{"formula": "PdSn3 on ZnSe(001)", "xc": "DFT (r2SCAN)", "interface energy [J/m2]": 0.52}
{"formula": "WN/AlN(10-10)", "xc": "DFT (r2SCAN)", "interface energy [J/m2]": 0.29}
{"formula": "Sn on c-BN(110)", "xc": "DFT (r2SCAN)", "interface energy [J/m2]": 3.33}
{"formula": "IrSi/SiGe(001)", "xc": "DFT (r2SCAN)", "interface energy [J/m2]": 1.16}